DFT results

| Formula | Functional | Remark | Harmonic heat capacity (500 K) [J/(g K)] | Harmonic heat capacity (600 K) [J/(g K)] |
|---|---|---|---|---|
| amorphous Zr36La26Si26Al12 oxide | r2SCAN+rVV10 | a learned potential made the glass | 0.560 | 0.583 |